Ag2 Cd1 Cl6 Ge1 (space group R3, No. 146) by MACE-MPA-0 (machine-learned potential) -> lowest optical phonon at the zone centre (negative if imaginary) 27.15 cm⁻¹
Cd2 Se3 Zn1 (space group P3m1, No. 156), -3% uniaxial strain along [0001], other dimensions held by Stillinger-Weber (force field) -> lowest optical phonon at the zone centre (negative if imaginary) 35.82 cm⁻¹